Simulation summary

r2SCAN run on Ba₂SbSnP (P2₁/m) finished: volume of the unit cell (Z = 2) = 381.4 Å³
GFN1-xTB (tight binding) run on Ag (metallic silver) (Im3̄m) finished: unit cell volume = 38.14 Å³, number of atoms in the cell = 2
r2SCAN run on BaIn₂ZrSe₆ (P1̄) finished: volume of the conventional unit cell (Z = 6) = 1948 Å³
r2SCAN run on Sr₂NiPt₃Sn₄ (P4̄m2) finished: unit cell volume = 226.9 Å³, number of atoms in the cell = 10, volume per atom = 22.69 Å³
PET-OMAD-S+D3(BJ) (machine-learned potential) run on CdCl₂ (cadmium dichloride) (Fm3̄m) finished: unit cell volume = 262.0 Å³, number of formula units Z = 4
r2SCAN run on SrAlC2 (C2/m) finished: volume of the unit cell = 249.1 Å³, number of formula units Z = 4
PET-OMat-S (machine-learned potential) run on MnCoTe₂S₂ (Pm) finished: unit-cell volume (Z = 1) = 106.8 Å³
SevenNet-0 (machine-learned potential) run on K₂PtC₂ (P3̄m1) finished: unit-cell volume = 122.8 Å³, number of formula units Z = 1